Calculated properties

Q: What does r²SCAN give for tetragonal Cu₂MoPt₉ in P4/mmm?
A: The unit cell volume (12 atoms) is 176.0 Å³.

Task: estimate the GGA-PBE result for gamma-Nb4N3 in I4/mmm.
Answer: cell volume V (14 atoms) 167.5 Å³ and volume per atom 11.96 Å³

Task: estimate the GGA-PBEsol result for tetragonal As₂CdPb in P4̄m2.
Answer: unit cell volume 118.1 Å³ and number of formula units Z 1

Q: What does MS-PBEl give for cubic cadmium(II) selenide in Fm3̄m?
A: The unit cell volume (Z = 4) is 186.7 Å³ and the volume per atom is 23.33 Å³.

Q: What does PBE+U give for tetragonal CdCr₃Ni₈O₁₆ in P4̄m2?
A: The unit cell volume is 301.3 Å³ and the number of atoms in the cell is 28.

Task: estimate the MACE-MPA-0 (machine-learned potential) result for rhombohedral AsLi₂O₁₂SbSr₆ in R3̄.
Answer: volume of the unit cell (hexagonal axes) 928.9 Å³ and number of formula units Z 3

Q: What does MS-PBEl give for Au3SbSe4 in I-42m?
A: The unit-cell volume (Z = 2) is 429.0 Å³.

Task: estimate the r²SCAN result for orthorhombic Al₂LuO₆Y in Pmn2₁.
Answer: unit cell volume (Z = 2) 201.4 Å³

Task: estimate the PBE+D3 result for T′-neodymium copper oxide.
Answer: unit cell volume (Z = 2) 191.4 Å³

Q: What does r²SCAN give for orthorhombic Al₃BN₄ in Cmc2₁?
A: The cell volume V (32 atoms) is 293.3 Å³.

Q: What does r2SCAN+D4 give for monoclinic I₂OTa in C2/m?
A: The conventional cell volume (16 atoms) is 438.2 Å³.

Task: estimate the r²SCAN result for Ra2NiIrO6 in Fm-3m.
Answer: unit cell volume 543.2 Å³ and number of atoms in the cell 40

Task: estimate the r²SCAN result for tetragonal Br₄CuIn in I4̄.
Answer: volume of the conventional unit cell 379.9 Å³ and number of formula units Z 2

Q: What does r2SCAN+rVV10 give for trigonal As₅Ge₃Sc in P3m1?
A: The unit-cell volume (Z = 2) is 407.9 Å³.

Task: estimate the vdW-DF-cx result for triclinic Br₆Cl₂PtSn in P1.
Answer: conventional cell volume (10 atoms) 290.1 Å³ and volume per atom 29.01 Å³

Q: What does GGA-PBEsol give for tetragonal Pb₃SSe₃Sn in I4mm?
A: The cell volume V (16 atoms) is 435.5 Å³.